First-principles data

VTi2O5 in C2/c, No. 15; r2SCAN+U; density 4.40 g/cm³; energy above competing phases 11 meV/atom
YNiIr2B2 in Cmmm; r²SCAN; electrons per atom (filled shells, Y 4d) 2.1; band centre from the Fermi level (filled shells, Y 4d) -3.52 eV; electrons per atom (filled shells, Ni 3d) 8.7; band centre from the Fermi level (filled shells, Ni 3d) -2.77 eV; electrons per atom (filled shells, Ir 5d) 7.9; band centre from the Fermi level (filled shells, Ir 5d) -3.87 eV
HfNiPd in I4mm; r²SCAN; elastic constant (C11) 191 GPa; elastic constant (C12) 182 GPa; elastic constant (C13) 131 GPa; elastic constant (C33) 264 GPa; elastic constant (C44) 58.8 GPa; elastic constant (C66) 99.4 GPa
Pm-3m CoAl(111) on Immm CsO(011); r2SCAN+rVV10 with HSE06 band edges (remark: this method failed a lab check: a barrier's change between two metals on one substrate); electron barrier 2.49 eV; hole barrier 0.74 eV
Bi2Ca2Se5 in P-3m1, No. 164, Se self-interstitial; HSE06; transition level above valence band (+2/0) 0.43 eV; transition level below conduction band (+2/0) 1.01 eV
BiSbO4 in P-1, No. 2; HSE06; theoretical band gap 3.5 eV
Ag2PdBa4 in C2/m, No. 12; r²SCAN; volume 40 Å³ per atom
V3NiAl in P21/m; r²SCAN; elastic constant (C44) 61.3 GPa; elastic constant (C55) 84.3 GPa; elastic constant (C66) 95.2 GPa; elastic constant (C15) -38.4 GPa; elastic constant (C25) 24.7 GPa; elastic constant (C35) 8.9 GPa
ordered Ga0.5Al0.5BN2 in Amm2, No. 38, biaxially strained by -0.75% in the (001) plane; PET-OMat-S (machine-learned potential); lowest optical phonon at the zone centre (negative if imaginary) 190.0 cm⁻¹
Al3Ir in P63/mmc, No. 194, p-type transport; r2SCAN+SOC (remark: The undoped crystal's own electrons and holes change the coefficient by 10 μV/K or more up to 10²¹ per cm³ at 300 K, up to 10²¹ at 600 K and up to 10²¹ at 900 K, and the second set's often at heavier doping and lower temperature too. Those values, of which some even have their sign reversed, hang on the overlap, and on giving electrons and holes the same relaxation time. HSE06 gives these bands no gap); Seebeck coefficient at 900 K (doping 1e+18 per cm³) -7 μV/K; Seebeck coefficient at 900 K (doping 1e+19 per cm³) -7 μV/K; Seebeck coefficient at 900 K (doping 1e+20 per cm³) -7 μV/K; Seebeck coefficient at 900 K (doping 1e+21 per cm³) -6 μV/K
W2VTi in F-43m, No. 216; r²SCAN; states at the Fermi level per eV per atom of its element (Ti 3d) 0.78; states at the Fermi level per eV per atom of its element (V 3d) 0.86; states at the Fermi level per eV per atom of its element (W 5d) 0.42
CaY2In in P4/mmm; r²SCAN; absorption of a small sphere in water (400 to 700 nm) 26 μm²/μm³; absorption of a small sphere in water (700 to 1350 nm) 5.3 μm²/μm³
Ag2BrCl3 in Pm, sheet, 2 layers; rVV10 (remark: doubtful); work function 7.0 eV
ZrLi8O6 in R-3, No. 148; r²SCAN; field gradient Vzz (Zr) -2.74 ×10²¹ V/m²; field gradient's asymmetry (Zr) 0.00; quadrupole coupling size (Zr) 11.6 MHz; highest NQR line (Zr) 3.49 MHz; field gradient Vzz (O) -1.26 ×10²¹ V/m²; field gradient's asymmetry (O) 0.63
Fe2Au5As3 in Fmmm; r2SCAN+rVV10; density 12.36 g/cm³; energy above competing phases 250 meV/atom; cohesive energy 3.64 eV/atom; states at Fermi level 0.33 per eV per atom
Al5InSrBa4 in P-6m2, No. 187; r²SCAN; elastic constant (C11) 51.5 GPa; elastic constant (C12) 8.4 GPa; elastic constant (C13) 21.3 GPa; elastic constant (C33) 57.4 GPa; elastic constant (C44) 13.8 GPa